At the r²SCAN level, a (010)-oriented AlAgS₂ surface in Pna2₁ (film 11.8 angstroms in thickness) shows a valence band maximum below the vacuum level of 6.3 eV.